Ni$_2$Ge (P4/nmm, No. 129) by r²SCAN => spectral width of the hyperbolic regime 0.00 eV, mean interband ε″ (800–2500 nm) 52
LaNiGe$_3$ (I4mm, No. 107) by r²SCAN => spectral width of the hyperbolic regime 0.00 eV, mean interband ε″ (800–2500 nm) 35
Ag$_5$Al$_3$ (P-1, No. 2) by r²SCAN => spectral width of the hyperbolic regime 0.00 eV, mean interband ε″ (800–2500 nm) 36
SrIrAuGa$_2$ (P4/nmm, No. 129) by r²SCAN => spectral width of the hyperbolic regime 0.00 eV, mean interband ε″ (800–2500 nm) 40
Mg5RhCu (Cmcm) by r²SCAN => spectral width of the hyperbolic regime 0.00 eV, mean interband ε″ (800–2500 nm) 39
SrTi$_8$S$_{16}$ (P-3m1, No. 164) by r²SCAN+rVV10 => spectral width of the hyperbolic regime 0.20 eV, mean interband ε″ (800–2500 nm) 4.4
Y$_6$Pt$_5$Cu (Immm, No. 71) by r²SCAN => spectral width of the hyperbolic regime 0.00 eV, mean interband ε″ (800–2500 nm) 16
CaLaSi3 (Cmcm) by r²SCAN => spectral width of the hyperbolic regime 0.00 eV, mean interband ε″ (800–2500 nm) 33
NiCuZn$_5$ (P4/mmm, No. 123) by r²SCAN => spectral width of the hyperbolic regime 0.00 eV, mean interband ε″ (800–2500 nm) 25
Y2Ni3 (Immm) by r²SCAN => spectral width of the hyperbolic regime 0.00 eV, mean interband ε″ (800–2500 nm) 36
Ni$_3$Au$_2$Ga$_2$ (R-3m, No. 166) by r²SCAN => spectral width of the hyperbolic regime 0.00 eV, mean interband ε″ (800–2500 nm) 29
YCoC (P4/mmm, No. 123) by r²SCAN => spectral width of the hyperbolic regime 0.00 eV, mean interband ε″ (800–2500 nm) 22
Mg12RhIn3 (P4/mmm) by r²SCAN => spectral width of the hyperbolic regime 0.00 eV, mean interband ε″ (800–2500 nm) 51
SmPdCd (P-62m, No. 189) by r²SCAN => spectral width of the hyperbolic regime 0.00 eV, mean interband ε″ (800–2500 nm) 40
La$_6$SbAs$_3$S$_2$ (C2/m, No. 12) by r²SCAN+rVV10 => spectral width of the hyperbolic regime 0.00 eV, mean interband ε″ (800–2500 nm) 1.3
NbNi$_3$Zn$_2$ (P4/mmm, No. 123) by r²SCAN => spectral width of the hyperbolic regime 0.00 eV, mean interband ε″ (800–2500 nm) 43
CaAgZn$_2$Al$_2$ (P-3m1, No. 164) by r²SCAN => spectral width of the hyperbolic regime 0.00 eV, mean interband ε″ (800–2500 nm) 25
Mg4PtZn3 (P4/mmm) by r²SCAN => spectral width of the hyperbolic regime 0.00 eV, mean interband ε″ (800–2500 nm) 68
BaPt$_2$Al$_9$ (I4$_1$/amd, No. 141) by r²SCAN => spectral width of the hyperbolic regime 0.00 eV, mean interband ε″ (800–2500 nm) 54
Mg$_2$Zr$_2$Pd$_3$ (R3m, No. 160) by r²SCAN => spectral width of the hyperbolic regime 0.00 eV, mean interband ε″ (800–2500 nm) 49
LaMg$_2$Ga$_2$ (P4/mmm, No. 123) by r²SCAN => spectral width of the hyperbolic regime 0.00 eV, mean interband ε″ (800–2500 nm) 32
ScPd$_4$Ga$_3$ (R-3m, No. 166) by r²SCAN => spectral width of the hyperbolic regime 0.00 eV, mean interband ε″ (800–2500 nm) 29
Ca$_2$Bi (P4/nmm, No. 129) by r²SCAN+rVV10 => spectral width of the hyperbolic regime 0.02 eV, mean interband ε″ (800–2500 nm) 3.8
SrPtAl$_{11}$ (C2/m, No. 12) by r²SCAN => spectral width of the hyperbolic regime 0.00 eV, mean interband ε″ (800–2500 nm) 80
Mg4NiCu (P6222) by r²SCAN => spectral width of the hyperbolic regime 0.00 eV, mean interband ε″ (800–2500 nm) 54
CaMg2Zn6 (Immm) by r²SCAN => spectral width of the hyperbolic regime 0.00 eV, mean interband ε″ (800–2500 nm) 51
Au$_3$InGa$_7$ (R-3c, No. 167) by r²SCAN => spectral width of the hyperbolic regime 0.00 eV, mean interband ε″ (800–2500 nm) 73
Ca$_2$PdAu$_3$Ga$_4$ (P-4m2, No. 115) by r²SCAN => spectral width of the hyperbolic regime 0.00 eV, mean interband ε″ (800–2500 nm) 46
Nb$_2$PtGa (P4/mmm, No. 123) by r²SCAN => spectral width of the hyperbolic regime 0.00 eV, mean interband ε″ (800–2500 nm) 52
SrNiBi$_2$ (P4/nmm, No. 129) by r²SCAN+rVV10 => spectral width of the hyperbolic regime 0.05 eV, mean interband ε″ (800–2500 nm) 19
La$_4$Ru$_2$In$_5$ (P2/m, No. 10) by r²SCAN => spectral width of the hyperbolic regime 0.00 eV, mean interband ε″ (800–2500 nm) 46
TlPdTe (C2/m, No. 12) by r²SCAN+rVV10 => spectral width of the hyperbolic regime 0.04 eV, mean interband ε″ (800–2500 nm) 15